Calculated properties

Crystal  Symmetry  Functional  Highest LO frequency of the IR-active modes [1/cm]
Zr3O3N2  Cm  r²SCAN  796
BaRu2O6  P-31m  PBEsol+U  648
NaLiNi(PO4)F  P21/c  r2SCAN+U and HSE06  1167
AgZn2GaS4  I-42m  r²SCAN  387